Calculated properties

Within DFT (r2SCAN), the Sr-Ni compound Sr3Ni [P6322] is found to have a unit cell volume of 329.1 Å³ and a number of atoms in the cell of 8.
Within DFT (r2SCAN), BaCoGe3 [I4mm] is found to have a unit cell volume of 201.8 Å³ and a number of atoms in the cell of 10.
Within DFT-PBEsol, Pd2AuCuSn [P3m1] is found to have a unit cell volume of 87.44 Å³ and a number of atoms in the cell of 5.
Within hybrid DFT (HSE06), Ba2HgAsSb [P21/m] is found to have a unit cell volume of 372.1 Å³ and a number of atoms in the cell of 10.